At the DFT-r2SCAN level, trigonal AlHf2Mn8Nb (#156) shows an elastic constant (C11) of 196 GPa, an elastic constant (C12) of 24.4 GPa, an elastic constant (C13) of 31.6 GPa, an elastic constant (C33) of 219 GPa, an elastic constant (C44) of 71.8 GPa and an elastic constant (C14) of -4.4 GPa. According to DFT-r2SCAN, LaPt3P (I4mm) has an elastic constant (C11) of 232 GPa, an elastic constant (C12) of 128 GPa, an elastic constant (C13) of 132 GPa, an elastic constant (C33) of 263 GPa, an elastic constant (C44) of 68.8 GPa and an elastic constant (C66) of 61.5 GPa.